Crystal & Symmetry & Case & Functional & Remark & Result \\
\hline
MgCd$_{2}$ZnSe$_{4}$ & I$\bar{4}$ & substitutional lithium on the zinc site (LiZn), growth conditions most conducive to defect formation & r2SCAN+rVV10 with HSE06 band edges & further charges may be stable & formation energy at the VBM for charge state +1 1.12 eV; formation energy at the VBM for charge state -1 1.44 eV \\
barium tritelluride & P$\bar{4}$2$_{1}$m & substitutional antimony on the tellurium site (SbTe), 2c position, (x, y, z) = (0, 0.5, 0.12), growth chemical potentials minimizing the defect's E$_{form}$ & r2SCAN+rVV10 with HSE06 band edges & further charges may be stable & formation energy at the VBM for charge state +1 0.43 eV; formation energy at the VBM for charge state -1 1.52 eV \\
calcium orthostannate & Imma & substitutional nitrogen on the oxygen site (NO), 8h position, fractional coordinates 0, 0.04, 0.25, optimal growth conditions for forming this defect & r2SCAN with HSE06 band edges & - & formation energy at the VBM for charge state 0 2.92 eV; formation energy at the VBM for charge state -1 5.22 eV \\
Cu$_{2}$InAlSe$_{4}$ & I$\bar{4}$ & substitutional fluorine on the selenium site (FSe), growth conditions most conducive to defect formation & r2SCAN with HSE06 band edges & - & formation energy at the VBM for charge state +1 1.11 eV; formation energy at the VBM for charge state -1 3.15 eV \\
La(CN$_{2}$)Cl & P2$_{1}$/m & antisite chlorine on the nitrogen sublattice (ClN), Wyckoff 2e, x = 0.12, y = 0.25, z = 0.88, equilibrated with the competing phases the compound would decompose into & r2SCAN with HSE06 band edges & further charges may be stable & formation energy at the VBM for charge state 0 3.30 eV; formation energy at the VBM for charge state -1 7.38 eV; formation energy at the VBM for charge state -2 10.61 eV; formation energy at the VBM for charge state -3 14.80 eV; formation energy at the VBM for charge state -4 18.97 eV \\
C4H4CaO6 & C2/c & N on O's site, site 8f at 0.05 0.34 0.99, in equilibrium with the phases into which the crystal would decompose & r2SCAN+rVV10 with HSE06 band edges & - & formation energy at the VBM for charge state +1 0.60 eV; formation energy at the VBM for charge state 0 3.24 eV; formation energy at the VBM for charge state -1 5.58 eV \\
Ca$_{4}$GeN$_{4}$ & P2$_{1}$/c & substitutional nickel on the germanium site (NiGe), growth conditions most conducive to defect formation & r2SCAN with HSE06 band edges & - & formation energy at the VBM for charge state -2 6.12 eV; formation energy at the VBM for charge state -3 9.41 eV \\
Hg$_{2}$GeO$_{4}$ & Fddd & substitutional lithium on the mercury site (LiHg), host decomposition products as atomic reservoirs & r2SCAN+rVV10 with HSE06 band edges & further charges may be stable & formation energy at the VBM for charge state 0 1.95 eV; formation energy at the VBM for charge state -1 2.81 eV \\
Sc2S3 & C2/m & Mn on Sc's site, site 2a at 0 0 0, in the growth that favours it most & r2SCAN with HSE06 band edges & - & formation energy at the VBM for charge state -1 1.48 eV \\
Zn2Ti3O8 & P4332 & interstitial Zn, in the growth that favours it most & r2SCAN with HSE06 band edges & further charges may be stable & formation energy at the VBM for charge state +2 -6.76 eV; formation energy at the VBM for charge state +1 -3.04 eV \\
Ba$_{3}$Te$_{2}$O$_{9}$ & P6$_{3}$/mmc & substitutional carbon on the oxygen site (CO), 6h position, fractional coordinates 0.86, 0.71, 0.25, optimal growth conditions for forming this defect & r2SCAN with HSE06 band edges & - & formation energy at the VBM for charge state +2 -0.13 eV; formation energy at the VBM for charge state +1 3.14 eV \\
Zn$_{4}$V$_{2}$O$_{9}$ & P2$_{1}$ & substitutional nitrogen on the oxygen site (N$_\text{O}$), 2a site (0.01, 0.18, 0.08), most favorable growth conditions for the defect & r2SCAN with HSE06 band edges & - & formation energy at the VBM for charge state +2 1.38 eV; formation energy at the VBM for charge state -1 4.67 eV \\
SrLaSbTe & R3m & antisite antimony on the tellurium sublattice (SbTe), growth conditions most conducive to defect formation & r2SCAN+rVV10 with HSE06 band edges & - & formation energy at the VBM for charge state 0 0.40 eV; formation energy at the VBM for charge state -1 0.42 eV \\
AgCuGeSe$_{3}$ & Cc & selenium vacancy (VSe), 4a site (0.4, 0.25, 0.1), most favorable growth conditions for the defect & r2SCAN with HSE06 band edges & further charges may be stable & formation energy at the VBM for charge state 0 0.90 eV \\
La$_{4}$Si$_{2}$O$_{7}$S$_{3}$ & I4$_{1}$/amd & antisite sulfur on the oxygen sublattice (SO), Wyckoff site 8e at 0, 0.25, 0.14, growth conditions giving the lowest defect formation energy & r2SCAN with HSE06 band edges & - & formation energy at the VBM for charge state 0 1.31 eV; formation energy at the VBM for charge state -1 5.38 eV; formation energy at the VBM for charge state -2 8.57 eV \\
BaAu$_{2}$O$_{4}$ & I4$_{1}$/a & gold vacancy (VAu), host decomposition products as atomic reservoirs & r2SCAN with HSE06 band edges & - & formation energy at the VBM for charge state +1 3.06 eV; formation energy at the VBM for charge state 0 4.03 eV; formation energy at the VBM for charge state -1 5.63 eV; formation energy at the VBM for charge state -2 7.90 eV; formation energy at the VBM for charge state -3 10.22 eV \\
Cd$_{4}$SeS$_{3}$ & Pmn2$_{1}$ & interstitial hydrogen (H$_\text{i}$), growth conditions most conducive to defect formation & r2SCAN+rVV10 with HSE06 band edges & - & formation energy at the VBM for charge state +1 0.30 eV; formation energy at the VBM for charge state -1 3.91 eV \\
Cu$_{3}$VTe$_{3}$S & R3m & interstitial hydrogen (H$_\text{i}$), growth conditions most conducive to defect formation & r2SCAN with HSE06 band edges & - & formation energy at the VBM for charge state +1 1.55 eV; formation energy at the VBM for charge state 0 1.93 eV; formation energy at the VBM for charge state -1 2.55 eV \\
HgCd2Te2Se & Cmc21 & Hg vacancy, in the growth that favours it most & r2SCAN+rVV10 with HSE06 band edges & - & formation energy at the VBM for charge state -2 2.38 eV \\
BaY$_{2}$Te$_{4}$ & Pnma & tellurium vacancy (VTe), 4c position, (x, y, z) = (0.37, 0.25, 0.53), growth chemical potentials minimizing the defect's E$_{form}$ & r2SCAN+rVV10 with HSE06 band edges & further charges may be stable & formation energy at the VBM for charge state +2 -0.64 eV; formation energy at the VBM for charge state +1 0.66 eV; formation energy at the VBM for charge state 0 2.04 eV \\
diamond-cubic Ge & Fd-3m & Ge vacancy, in the growth that favours it most & r2SCAN with HSE06 band edges & In silicon so small a cell misses the pairing of the vacancy's bonds, so +1 comes out stable, which it isn't, and in r2SCAN the levels were 0.4 eV off & formation energy at the VBM for charge state 0 3.03 eV; formation energy at the VBM for charge state -1 3.17 eV; formation energy at the VBM for charge state -2 3.48 eV; formation energy at the VBM for charge state -3 3.90 eV; formation energy at the VBM for charge state -4 4.79 eV \\
MgCdSe$_{2}$ & P3m1 & substitutional indium on the cadmium site (InCd), growth conditions most conducive to defect formation & r2SCAN+rVV10 with HSE06 band edges & further charges may be stable & formation energy at the VBM for charge state +1 -1.43 eV; formation energy at the VBM for charge state -1 3.62 eV \\
kyanite (Al$_{2}$SiO$_{5}$) & - & substitutional magnesium on the aluminum site (MgAl), Wyckoff position 2i (0.45, 0.7, 0.7), at the chemical potential limit that most favours the defect & r2SCAN with HSE06 band edges & further charges may be stable & formation energy at the VBM for charge state +1 2.82 eV; formation energy at the VBM for charge state 0 1.84 eV; formation energy at the VBM for charge state -1 3.34 eV \\
AgZn2InS4 & I-42m & interstitial H, in the growth that favours it most & r2SCAN with HSE06 band edges & - & formation energy at the VBM for charge state +1 0.23 eV; formation energy at the VBM for charge state -1 3.97 eV \\